Crystal & Symmetry & Functional & Result \\
\hline
MoPt$_4$ & I4/m & r²SCAN & cell volume V (10 atoms) 151.9 Å³; volume per atom 15.19 Å³ \\
LuAl & Pm-3m & r²SCAN & cell volume V (2 atoms) 42.58 Å³ \\
D019 LaAl$_3$ & - & r²SCAN & cell volume V 179.0 Å³; number of atoms in the cell 8 \\
Ti2Au2InGa3 & Fmmm & PET-MAD-S 1.6 (machine-learned potential) & cell volume V 536.1 Å³; number of formula units Z 4 \\
LaTiGe3 & P63/mmc & r²SCAN & cell volume V (Z = 2) 204.3 Å³; volume per atom 20.43 Å³ \\
BaSrHf2O6 & P4/mmm & SevenNet-l3i5+D3(BJ) (machine-learned potential) & cell volume V 142.9 Å³; number of formula units Z 1 \\
K$_2$AgPbF$_8$ & P-1 & r²SCAN & cell volume V (12 atoms) 212.0 Å³; volume per atom 17.67 Å³ \\
Ta$_2$Mo$_2$O$_{11}$ & R-3m & PBE+D3(BJ) & cell volume V (hexagonal axes) 706.6 Å³; number of atoms in the cell 45 \\